Crystal, Symmetry, Method, Result
Cu2Au8In, C2/m, r2SCAN, formation energy relative to the convex hull 13 meV atom⁻¹; cohesive energy Ec 3.48 eV/atom; DOS at EF 0.28 per eV per atom; bare linear specific-heat coefficient γb 7.2 mJ/(mol K²); ρ 16.3 g/cm^3; ΔHf (incl. SOC) -0.068 eV/atom
SrAsF5, Pbcm, r2SCAN, lattice vibrational entropy at 50 K 21.7 J/(mol K); lattice vibrational entropy at 100 K 64.4 J/(mol K); lattice vibrational entropy at 200 K 140.0 J/(mol K); lattice vibrational entropy at 298 K 197.4 J/(mol K); lattice vibrational entropy at 600 K 310.8 J/(mol K); lattice vibrational entropy at 1000 K 397.6 J/(mol K)